Q: What does r²SCAN+U give for BaCrF5 in C2/c?
A: The volume is 17.5 Å³/atom.

Task: estimate the HSE06 + SOC result for the gallium arsenide/AlxGa1−xAs (x = 0.6875) heterojunction, coherently strained to (001)-oriented GaAs.
Answer: electron barrier from the first layer into the second 0.253 eV, hole barrier from the first layer into the second 0.397 eV, calculated first layer's gap 1.304 eV and calculated second layer's gap 1.954 eV

Task: estimate the PBEsol+DMFT result for NiZrGeAs in P4/nmm (+0.75% shear strain between [110] and [001]).
Answer: largest lasting moment of a d shell in the paramagnet 0.135 μB, largest instantaneous moment of a d shell 0.979 μB and mass enhancement of the quasiparticles 1.246

Q: What does r²SCAN give for Nb8Mn in I4/mmm?
A: The shear modulus is 36.9 GPa, the Young's modulus is 102 GPa, the Poisson ratio is 0.39, the density is 8.40 g/cm³, the hydrostatic bulk modulus is 150 GPa and the universal anisotropy index is 0.80.

Q: What does r²SCAN+U give for Cu6MgOF11 in P1?
A: The electrons per atom (filled shells, Cu 3d) is 9.2, the band centre from the valence band top (filled shells, Cu 3d) is -3.99 eV, the electrons per atom (filled shells, O 2p) is 5.1, the band centre from the valence band top (filled shells, O 2p) is -3.31 eV, the electrons per atom (filled shells, F 2p) is 5.7 and the band centre from the valence band top (filled shells, F 2p) is -5.32 eV.

Task: estimate the r²SCAN + SOC result for Co3Ru in P63/mmc.
Answer: spin magnetisation 1.63 T

Task: estimate the r²SCAN+rVV10 result for C2H8ClNS in P21/c.
Answer: quadrupole coupling size (S) 39.0 MHz, highest NQR line (S) 21.1 MHz, field gradient Vzz (Cl) 1.72 ×10²¹ V/m², field gradient's asymmetry (Cl) 0.33, quadrupole coupling size (Cl) 3.40 MHz and highest NQR line (Cl) 1.73 MHz

Task: estimate the r²SCAN result for Ti4C3Sb in P63/mmc.
Answer: resistivity times mean free path along worst axis 36.6 ×10⁻¹⁶ Ω m²

Q: What does r²SCAN+U give for LaYCo2O6 in Pmc21?
A: The electron mass (along a) is 1.1 m_e, the electron mass (along b) is 1.1 m_e and the electron mass (along c) is 1.2 m_e.

Task: estimate the r²SCAN result for tetragonal germanium phosphide in I4mm.
Answer: bulk modulus 85 GPa

Q: What does PBEsol+D3 give for AgGaClBr3 in P1 (remark: doubtful)?
A: The hole mass (harmonic mean over directions) is 2.513 m_e.

Q: What does r²SCAN+rVV10 give for Ba2Rh2Sb in C2/c (remark: metallic, and in good metals electrons carry most of the heat)?
A: The bulk over shear modulus is 2.76, the longitudinal sound speed is 3.50 km/s, the transverse sound speed is 1.73 km/s, the mean sound speed is 1.94 km/s, the Debye temperature is 195 K and the minimum lattice thermal conductivity is 0.44 W/(m K).